{"formula": "orthorhombic Rb3Ti3O(PO4)3(P2O7)", "sg": "Pca21", "xc": "r²SCAN+D3", "unit cell volume [Å³]": 1700, "number of atoms in the cell": 124}
{"formula": "rhombohedral Al3GaSb3As", "sg": "R3m", "xc": "DFT (LDA)", "unit cell volume (hexagonal axes) [Å³]": 639.2, "number of formula units Z": 3, "volume per atom [Å³]": 26.63}
{"formula": "CsTmCdTe3", "sg": "Cmcm", "xc": "vdW-DF-cx", "unit cell volume [Å³]": 853.4, "number of atoms in the cell": 24}
{"formula": "hexagonal LiPd", "sg": "P-6m2", "xc": "DFT-r2SCAN", "unit cell volume [Å³]": 27.44, "number of atoms in the cell": 2}
{"formula": "hexagonal ZrNi3B2", "sg": "P6/mmm", "xc": "DFT-r2SCAN", "unit cell volume (6 atoms) [Å³]": 62.82}
{"formula": "monoclinic In3GaP2Sb2", "sg": "C2/m", "xc": "r²SCAN+SOC", "unit cell volume [Å³]": 373.9, "number of atoms in the cell": 16, "volume per atom [Å³]": 23.37}
{"formula": "rhombohedral BaMgAu2", "sg": "R-3m", "xc": "DFT-HSE06", "unit cell volume (hexagonal axes, 12 atoms) [Å³]": 329.1}
{"formula": "Ge-IV", "xc": "DFT (LDA)", "unit cell volume (16 atoms) [Å³]": 332.9}
{"formula": "orthorhombic CoIrPAs", "sg": "Pmm2", "xc": "DFT-r2SCAN", "unit cell volume [Å³]": 114.1, "number of formula units Z": 2, "volume per atom [Å³]": 14.26}
{"formula": "tetragonal Ba2Sr3O(O2)4", "sg": "I4/mmm", "xc": "DFT-r2SCAN", "unit cell volume (Z = 2) [Å³]": 440.2}
{"formula": "trigonal Cs2HfF6", "sg": "P-3m1", "xc": "DFT (LDA)", "unit cell volume [Å³]": 158.8, "number of formula units Z": 1}
{"formula": "rhombohedral Ti3Mo2Si2C7", "sg": "R3m", "xc": "DFT-r2SCAN", "unit cell volume (hexagonal axes) [Å³]": 513.1, "number of atoms in the cell": 42, "volume per atom [Å³]": 12.22}
{"formula": "In3Al2AsN2P2", "sg": "Cm", "xc": "DFT-PBEsol", "unit cell volume (Z = 2) [Å³]": 381.3, "volume per atom [Å³]": 19.06}
{"formula": "orthorhombic BiSeBr", "sg": "Pnma", "xc": "DFT-PBEsol", "unit cell volume [Å³]": 354.2, "number of atoms in the cell": 12}
{"formula": "tetragonal FeCo3Al2", "sg": "P4/mmm", "xc": "DFT-r2SCAN", "unit cell volume [Å³]": 68.52, "number of atoms in the cell": 6, "volume per atom [Å³]": 11.42}
{"formula": "WC-type MoP", "xc": "DFT-PBE", "unit cell volume (Z = 1) [Å³]": 29.10}
{"formula": "trigonal Ca5Ta4O15", "sg": "P-3c1", "xc": "DFT-r2SCAN", "unit cell volume (48 atoms) [Å³]": 605.3}
{"formula": "ScCrC2", "sg": "P4/nmm", "xc": "PET-OMat-S (machine-learned potential)", "unit cell volume (Z = 2) [Å³]": 84.16}
{"formula": "rhombohedral MgCdSn2O6", "sg": "R3", "xc": "MS1", "unit cell volume (hexagonal axes, 30 atoms) [Å³]": 367.7, "volume per atom [Å³]": 12.26}
{"formula": "hexagonal KBa2BiFe4O10", "sg": "P63mc", "xc": "DFT-r2SCAN", "unit cell volume (Z = 2) [Å³]": 573.5}
{"formula": "L12 ScGa3", "xc": "DFT-r2SCAN", "unit cell volume (4 atoms) [Å³]": 67.83}
{"formula": "vacancy-ordered double perovskite Cs2PtCl6", "sg": "Fm-3m", "xc": "r²SCAN+rVV10", "unit cell volume [Å³]": 1041, "number of atoms in the cell": 36}
{"formula": "PtPb3SeTe3", "sg": "R3m", "xc": "r²SCAN+rVV10", "unit cell volume (hexagonal axes) [Å³]": 694.4, "number of atoms in the cell": 24, "volume per atom [Å³]": 28.94}
{"formula": "Hf3C2N", "sg": "P-3m1", "xc": "DFT-PBEsol", "unit cell volume [Å³]": 71.94, "number of atoms in the cell": 6}
{"formula": "hexagonal HfNbCSn", "sg": "P-6m2", "xc": "rev-vdW-DF2", "unit cell volume [Å³]": 131.2, "number of formula units Z": 2}
{"formula": "monoclinic In5Al3As8", "sg": "Cm", "xc": "DFT-PBEsol", "unit cell volume [Å³]": 831.9, "number of formula units Z": 2, "volume per atom [Å³]": 26.00}
{"formula": "orthorhombic Zr2ZnN", "sg": "Cmcm", "xc": "DFT-r2SCAN", "unit cell volume (Z = 4) [Å³]": 249.4}
{"formula": "hexagonal HgP2", "sg": "P63/mmc", "xc": "MACE-MPA-0 (machine-learned potential)", "remark": "doubtful: it relaxed to a cell whose proportions differ from the given one's by over 8%", "unit cell volume [Å³]": 150.7, "number of formula units Z": 2}
{"formula": "tetragonal Al2AsSb", "sg": "P-4m2", "xc": "DFT-PBEsol", "unit cell volume [Å³]": 81.88, "number of formula units Z": 1}
{"formula": "Cd3Zn3O2Te4", "sg": "Cm", "xc": "MACE-MPA-0 (machine-learned potential)", "unit cell volume [Å³]": 637.3, "number of atoms in the cell": 24}
{"formula": "Ni2GeSi", "sg": "Pmc21", "xc": "PET-MAD-S 1.6 (machine-learned potential)", "unit cell volume (8 atoms) [Å³]": 101.0, "volume per atom [Å³]": 12.62}
{"formula": "monoclinic Zr2N2O", "sg": "C2/m", "xc": "DFT-PBEsol", "unit cell volume [Å³]": 358.9, "number of atoms in the cell": 30}